Simulation summary

## B2 AlOs
r2SCAN results
net magnetisation per formula unit: 0.00 μ_B

## ScCaSrO3Cl in P4/nmm, tetragonal
r2SCAN+rVV10 results
total magnetic moment: 0.00 μB per formula unit

## GaZn2Mg9Se12 in Cm, monoclinic
HSEsol results
magnetic moment per formula unit: 0.00 μB

## VTiZrS6 in Cm, monoclinic
LDA results
remark: another spin order may be lower
total magnetic moment: 0.99 μB/formula unit

## La6NiRh2 in P21/c
r2SCAN results
net magnetic moment: 0.78 μB per formula unit

## WTeSe in C2/m
rev-vdW-DF2 results
magnetic moment: 0.00 μB per formula unit

## BiTlCs2F6 in I4/m, tetragonal
r2SCAN+rVV10 results
net magnetic moment: 0.00 μB per formula unit

## CuPt2Co in I4/mmm, tetragonal
v2-sregTM results
remark: another spin order may be lower
total magnetic moment: 2.40 μB per formula unit

## BaLaCuCoO5 in P4mm
r2SCAN+U results
total magnetic moment per formula unit: 0.00 μB

## WFePt2 in P4/mmm
PBEsol results
remark: other calculations of this phase find no net moment
total spin moment: 3.30 μB/formula unit

## galaxite (manganese aluminate)
PBEsol+U+SOC results
remark: not the ground state
magnetic moment per formula unit: 5.00 μB

## Nb2CuLaO7Cl in P4/mmm, tetragonal
TPSS results
net magnetic moment: 0.00 μB/formula unit